| compound | space group | system | theory | remark | theoretical widest gap near the Fermi level [eV] | theoretical gap between filled and empty levels [eV] |
|---|---|---|---|---|---|---|
| K2SrCr2O8 | R-3m | neutral Sr vacancy, 52-atom cell | hybrid DFT (HSE06) | doubtful: the cell's symmetry or starting geometry may have kept it from a lower structure | 3.608 | 0.057 |